{"formula": "Ca3Co4Sn4", "sg": "I-43m", "xc": "r2SCAN meta-GGA", "energy above hull [meV/atom]": 160, "cohesive energy [eV/atom]": 3.73, "states at Fermi level [per eV per atom]": 0.78, "unenhanced Sommerfeld coefficient [mJ/(mol K²)]": 20.4, "density [g/cm³]": 6.00, "formation energy with spin-orbit coupling [eV/atom]": -0.263}